First-principles data

[DFT (PBEsol)] 2H-zinc monoselenide: cell volume (4 atoms) = 89.69 Å³
[r2SCAN meta-GGA] NpMg₂NaO₆ (R3, rhombohedral): cell volume (hexagonal axes, Z = 3) = 363.9 Å³
[r2SCAN meta-GGA] Os₂NiHf (P4/mmm, tetragonal): cell volume (Z = 1) = 58.24 Å³
[r2SCAN meta-GGA] BiSbV₂O₈ (Pnc2, orthorhombic): cell volume = 318.8 Å³, number of formula units Z = 2
[rev-vdW-DF2] PdTiGe (F-43m, cubic): cell volume (Z = 4) = 211.1 Å³
[r²SCAN+rVV10] SnTl₂Te₅ (I4/mcm, tetragonal): cell volume = 1068 Å³, number of formula units Z = 4
[HSE06 hybrid DFT] SrCoO2 (P3121): cell volume (Z = 3) = 183.4 Å³, volume per atom = 15.28 Å³
[r2SCAN meta-GGA] KScNb6Cl18 (R3): cell volume (hexagonal axes, 78 atoms) = 1885 Å³
[r2SCAN meta-GGA] Mg₃O₂ (P-3m1, trigonal): cell volume (5 atoms) = 58.10 Å³
[r2SCAN meta-GGA] BiPd₂Mg₃ (P4/mmm, tetragonal): cell volume = 116.1 Å³, number of formula units Z = 1, volume per atom = 19.35 Å³
[DFT (PBEsol)] SnZn₂In₃ (P4/mmm, tetragonal): cell volume = 132.2 Å³, number of formula units Z = 1
[r2SCAN meta-GGA] SrI2·H2O (Pnma): cell volume (24 atoms) = 571.0 Å³
[r²SCAN+rVV10] Li3Mn2ZnP3 (Imm2): cell volume (Z = 2) = 288.4 Å³
[r2SCAN meta-GGA] AcInOSe2 (P4/nmm): cell volume = 243.8 Å³, number of atoms in the cell = 10
[r2SCAN meta-GGA] fluorite-type CoSi2 (Fm-3m): cell volume = 150.0 Å³, number of formula units Z = 4
[r2SCAN meta-GGA] PdAu2Sn3 (R-3c): cell volume (hexagonal axes) = 785.9 Å³, number of formula units Z = 6
[r²SCAN+rVV10] C20H10F8O4 (P-1): cell volume (42 atoms) = 425.9 Å³, volume per atom = 10.14 Å³
[DFT (PBEsol)] cadmium monoxide (Fm-3m, cubic): cell volume = 104.3 Å³, number of formula units Z = 4
[r²SCAN+rVV10] C₂H₈Cl₂MnN₄O₂ (Iba2, orthorhombic): cell volume (Z = 4) = 801.0 Å³
[AM05] gallium monoarsenide: cell volume = 182.3 Å³, number of formula units Z = 4
[PET-OMAD-S (machine-learned potential)] ZnBeS₂ (I-42d, tetragonal): cell volume = 263.6 Å³, number of atoms in the cell = 16, volume per atom = 16.48 Å³
[r2SCAN meta-GGA] AcPd2As2 (I4/mmm): cell volume = 205.4 Å³, number of formula units Z = 2
[r²SCAN+rVV10] Sn₃Sc₂Br₁₂ (Ia-3d, cubic): cell volume = 3992 Å³, number of formula units Z = 8, volume per atom = 29.35 Å³
[PET-OMat-S (machine-learned potential)] PbTm₃C (Pm-3m, cubic): cell volume (5 atoms) = 112.9 Å³
[r2SCAN meta-GGA] β-divanadium hydride (C2/m, monoclinic): cell volume (6 atoms) = 56.96 Å³
[r2SCAN meta-GGA] barium gallate (P6₃22, hexagonal): cell volume = 223.0 Å³, number of formula units Z = 2, volume per atom = 15.93 Å³
[r2SCAN meta-GGA] NbInO₃ (R3m, rhombohedral): cell volume (hexagonal axes, Z = 3) = 205.8 Å³
[DFT-LDA] CoMgSb (F-43m, cubic): cell volume (Z = 4) = 208.1 Å³, volume per atom = 17.34 Å³
[SCAN+rVV10] Sb2TeSeBr2 (Pm): cell volume (6 atoms) = 189.3 Å³
[GFN1-xTB (tight binding)] ordered Ge₀.₇₅Sn₀.₂₅ (Cm, monoclinic): cell volume (24 atoms) = 626.5 Å³
[HSE06 hybrid DFT] Zn₂SrN₂ (Pnma, orthorhombic): cell volume (20 atoms) = 264.0 Å³, volume per atom = 13.20 Å³
[r²SCAN+rVV10] PdNa₂F₅ (C2/m, monoclinic): cell volume = 231.0 Å³, number of atoms in the cell = 16